PBEsol run on C7 Hf4 Zr3 (#160), neutral V_{Hf} defect (site 2 of 4), supercell size: 42 atoms finished: average DOS within approximately ±0.4 eV of the Fermi level = 0.270 states/eV per atom
LDA run on NiAg2Cu4 (Cm) finished: average DOS within approximately ±0.4 eV of the Fermi level = 0.449 states/eV per atom
PBEsol run on WTaNbAl9 (Fmm2) finished: average DOS within approximately ±0.4 eV of the Fermi level = 0.337 states/eV per atom, G_Hill = 100.1 GPa, modulus of elasticity (Hill average) = 243.1 GPa, Poisson's ratio from the Hill-averaged bulk and shear moduli = 0.214, longitudinal acoustic velocity (polycrystalline average) = 6.601 km s⁻¹, shear sound speed (polycrystalline) = 3.979 km s⁻¹
HSE06 run on Mg3 Sn3 Ta1 Zn3 Zr2 (#2) finished: average DOS within approximately ±0.4 eV of the Fermi level = 0.350 states/eV per atom, alloy formation enthalpy from the Pmmm parent compounds MgZrZnSn and MgTaZnSn = 3.456 meV atom⁻¹
HSE06 run on Co4NiSi5 (P4/m), neutral Co vacancy, 30-atom cell finished: average DOS within approximately ±0.4 eV of the Fermi level = 0.223 states/eV per atom, degree of spin polarisation around EF = -1.00 %, total magnetization of the cell = 4.271 μB, largest on-site spin moment = 0.922 μB
rVV10 run on Nb1 S4 Ta1 (#164), biaxially strained by -1% in the (0001) plane finished: average DOS within approximately ±0.4 eV of the Fermi level = 0.678 states/eV per atom, strain energy Es = 2.860 meV atom⁻¹, average of the two in-plane principal stresses (tension taken as positive) = -2.478 GPa
HSE06 run on Ti1 V1 (#129), Zr_{Ti} defect, substituted fraction x = 1/16 finished: average DOS within approximately ±0.4 eV of the Fermi level = 0.925 states/eV per atom
OFR2 run on Mn2PtNi3 (P4/mmm) finished: average DOS within approximately ±0.4 eV of the Fermi level = 1.082 states/eV per atom, degree of spin polarisation around EF = 13.38 %, largest on-site spin moment = 3.360 μB